## K2InUBr6 (space group C2/m)
r2SCAN+U results
unit cell volume: 796.4 Å³
number of atoms in the cell: 20